DFT results

ScRh2Ge(101) surface (I4/mmm, No. 139) (terminated by a half layer of Ge over Rh) was studied in r²SCAN, where its outer atoms move out from slab middle (Ge) equals -0.21 Å. Within r²SCAN, Sr3Si4P6(011) surface (P21/m, No. 11) (terminated by Sr over Sr and SiP2) is found to have an outer atoms move out from slab middle (Sr) of -0.86 Å.